DFT results

[r2SCAN meta-GGA] SrAlGeH [P3m1, No. 156]: gap slope with pressure = -8.0 meV/GPa, calculated gap slope with log volume = 0.40 eV, calculated least direct gap slope with log volume = -1.06 eV, hydrostatic bulk modulus = 50.1 GPa
[r2SCAN meta-GGA] BaZnGa [P-1, No. 2]: mean Bader basin volume (Ba) = 31.3 Å³, mean Bader basin volume (Zn) = 26.1 Å³, mean Bader basin volume (Ga) = 29.1 Å³
[r2SCAN + SOC] NaPO3NH3 [P63, No. 173], mobile holes (h⁺) (remark: The holes are so heavy that they may hop rather than move in bands, which the calculation assumes): Seebeck coefficient at 300 K (doping 1e+18 per cm³) = 788 μV/K, Seebeck coefficient at 300 K (doping 1e+19 per cm³) = 590 μV/K, Seebeck coefficient at 300 K (doping 1e+20 per cm³) = 391 μV/K, Seebeck coefficient at 300 K (doping 1e+21 per cm³) = 195 μV/K
[r2SCAN meta-GGA] ZrCo3Si2 [P6/mmm, No. 191]: interband ε2 (3 eV) = 11, interband ε2 (5 eV) = 7.4
[r2SCAN meta-GGA] TiW [P4/nmm, No. 129]: colour CIELAB (L*) = 79, colour CIELAB (a*) = 0.00, colour CIELAB (b*) = 4, colour CIELAB (C*) = 4
[r2SCAN+rVV10] RbSb2 [C2/m, No. 12]: mean electron effective mass = 0.39 electron masses
[r2SCAN meta-GGA] Ca3Si2As4 [P21/c, No. 14]: mean electron effective mass = 0.53 electron masses
[r2SCAN with HSE06 band edges] Na2Li(NH2)3 [P42/m, No. 84], Na-site Tb, site 2a at 0 0 0, in equilibrium with the phases into which the crystal would decompose (remark: further charges may be stable): formation energy with Fermi level in mid gap = -0.98 eV
[r2SCAN meta-GGA] NiRh4ZnIn2 [P4/mmm, No. 123]: resistivity times mean free path along worst axis = 21.3 ×10⁻¹⁶ Ω m², spin polarisation of current = 55 %
[HSE06 + SOC] Be2(BO3)(OH)·H2O [P1, No. 1], conduction electrons: Seebeck coefficient at 600 K (doping 1e+18 per cm³) = -504 μV/K, Seebeck coefficient at 600 K (doping 1e+19 per cm³) = -308 μV/K, Seebeck coefficient at 600 K (doping 1e+20 per cm³) = -132 μV/K
[r2SCAN+U] Ca2FeSbO6 [P21/c, No. 14]: volume = 11.7 Å³ per atom
[r2SCAN+rVV10] SrCu [P63/mmc]: rms displacement along one axis at 0 K (Sr) = 0.048 Å, rms displacement along one axis at 0 K (Cu) = 0.050 Å
[r2SCAN+U] BiNiO4 [I41md, No. 109]: site moments (Ni) = 1.17 μB
[r2SCAN+rVV10] NiBi3 [Im-3, No. 204]: absorption of a small sphere in water (400 to 700 nm) = 14 μm²/μm³, absorption of a small sphere in water (700 to 1350 nm) = 3.7 μm²/μm³
[r2SCAN with HSE06 band edges] Cu2HgSiTe2S2 [C2, No. 5], Cu-site Fe: unpaired electrons (charge +1) = 4, unpaired electrons (charge 0) = 3
[r2SCAN + SOC] CsNa2NbO4 [I-42m]: valence spin splitting = 0.00 meV, conduction spin splitting = 0.00 meV